Computed values

Crystal; Space group; Case; Functional; Linear specific heat coefficient γ [mJ/(mol K²)]
BaNbS3; Pm-3m, cubic; +0.5% biaxial strain in the (001) plane; PBEsol+DMFT; 4.065
TaMoSi; Ima2; -; PBEsol+DMFT; 6.549
Ti6In2O; P-3m1, trigonal; -; PBEsol+DMFT; 31.347
W2VSnSe8; P3m1, trigonal; -; PBEsol+DMFT; 25.50
MoPt12; Im-3, cubic; -; PBEsol+DMFT; 35.33
V2HfWS8; Pmm2, orthorhombic; on the lattice of V2TiWS8; PBEsol+DMFT; 33.36
Y2FeC2; C2/m; +1.5% biaxial strain in the (001) plane; PBEsol+DMFT; 21.390
Ni2N; P42/mnm; -; PBEsol+DMFT; 12.126
Ru6PtPd; Fm-3m; on the lattice of Fe6PtPd; PBEsol+DMFT; 22.664
Sc3CoPt2; P4/mmm, tetragonal; -; PBEsol+DMFT; 14.976
ZrNiAl; P6_3/mmc, hexagonal; -; PBEsol+DMFT; 3.900
SrNi2P2; I4/mmm, tetragonal; (100) surface plane, 7.8 Å film; PBEsol+DMFT; 8.535